Calculated properties

- Sc5Pt2As [I4/mcm]: DFT-r2SCAN number of electrons outside the atoms per formula unit 0.27
- intermetallic Ba2Mg5Zn12 [R-3m, #166]: DFT-r2SCAN number of electrons outside the atoms per formula unit 0.04
- Y3Co8 [Im-3m]: DFT-r2SCAN number of electrons outside the atoms per formula unit 0.26
- Ba5Si2Te [I4/mcm, #140]: DFT-r2SCAN number of electrons outside the atoms per formula unit 0.08
- intermetallic Sc4MgCu3 [Pmmm, #47]: DFT-r2SCAN number of electrons outside the atoms per formula unit 0.72
- Ba6Ag2N (barium silver nitride) [P21/c, #14]: DFT-r2SCAN number of electrons outside the atoms per formula unit 0.23